DFT-r2SCAN gives the 99Ru Mössbauer parameters of CrRuPt2 (space group P4/mmm) a ruthenium isomer shift referenced to metallic ruthenium of -0.25 mm/s, an eQV_zz(Ru) of -0.10 mm/s, a principal EFG component V_zz at the Ru site of -1.30 ×10²¹ V/m² and a Ru quadrupolar asymmetry parameter η_Q of 0.00.
DFT-r2SCAN gives the 99Ru Mössbauer parameters of Ba3InRu2O9 (space group P-3m1) a ruthenium isomer shift referenced to metallic ruthenium of -0.20 mm/s and an eQV_zz(Ru) of -0.03 mm/s.